Calculated properties

We ran r2SCAN on tetragonal FrAgF3 [I4/mcm] and found that its energy above hull (E_hull) is 0.0 meV atom⁻¹, its density is 6.93 g cm⁻³ and its formation energy per atom including spin-orbit coupling is -2.046 eV per atom.
We ran r²SCAN+rVV10 on Cs2GaBr5 [I4mm] and found that its energy above hull (E_hull) is 52 meV atom⁻¹, its cohesive energy per atom is 3.02 eV per atom and its density is 4.02 g cm⁻³.